Q: What does r2SCAN give for Sr2ScGaO5 (Ima2) (at 300 K)?
A: The lattice thermal conductivity (a) is 3.1 W/(m K), the lattice thermal conductivity (b) is 3.1 W/(m K) and the lattice thermal conductivity (c) is 3.1 W/(m K).

Task: estimate the r2SCAN+U result for BaLaBiNiO6 (P1) (T/K = 300).
Answer: lattice thermal conductivity (a) 2.9 W/(m K), lattice thermal conductivity (b) 2.8 W/(m K) and lattice thermal conductivity (c) 3.1 W/(m K)

Q: What does r2SCAN give for Cu2(OH)3Cl (Pnma) (T/K = 300)?
A: The lattice thermal conductivity is 4.0 W/(m K), the isotopically pure lattice thermal conductivity is 4.0 W/(m K), the lattice thermal conductivity in 100 nm grains is 3.0 W/(m K), the lattice thermal diffusivity is 1.6 mm²/s and the isochoric heat capacity is 2.49 MJ/(m³ K).

Task: estimate the r2SCAN+rVV10 result for BiMgO2F (P4mm) (T/K = 600).
Answer: lattice thermal conductivity (a) 4.4 W/(m K), lattice thermal conductivity (b) 4.4 W/(m K) and lattice thermal conductivity (c) 1.6 W/(m K)

Task: estimate the r2SCAN+rVV10 result for ordered Mg0.8Cd0.2Te (P3m1) (T/K = 300).
Answer: lattice thermal conductivity 5.7 W/(m K), isotopically pure lattice thermal conductivity 5.9 W/(m K), lattice thermal conductivity in 100 nm grains 3.0 W/(m K), lattice thermal diffusivity 4.9 mm²/s, isochoric heat capacity 1.16 MJ/(m³ K) and heat capacity weighted anharmonic linewidth percent of frequency 1.2

Task: estimate the r2SCAN+U result for NiPtO3 (R-3) (at 300 K).
Answer: lattice thermal conductivity 26 W/(m K), isotopically pure lattice thermal conductivity 27 W/(m K), lattice thermal conductivity in 100 nm grains 12 W/(m K), lattice thermal diffusivity 9.1 mm²/s, isochoric heat capacity 2.89 MJ/(m³ K) and heat capacity weighted anharmonic linewidth percent of frequency 0.74

Task: estimate the r2SCAN result for ZrSnO4 (C2/c) (at 300 K).
Answer: lattice thermal conductivity 6.6 W/(m K), isotopically pure lattice thermal conductivity 6.6 W/(m K), lattice thermal conductivity in 100 nm grains 4.7 W/(m K), lattice thermal diffusivity 2.4 mm²/s, isochoric heat capacity 2.72 MJ/(m³ K) and heat capacity weighted anharmonic linewidth percent of frequency 2.4

Task: estimate the r2SCAN+U result for NiSnTeO6 (P-31c) (T/K = 300).
Answer: lattice thermal conductivity 25 W/(m K), isotopically pure lattice thermal conductivity 25 W/(m K), lattice thermal conductivity in 100 nm grains 11 W/(m K), lattice thermal diffusivity 8.9 mm²/s, isochoric heat capacity 2.75 MJ/(m³ K) and heat capacity weighted anharmonic linewidth percent of frequency 0.78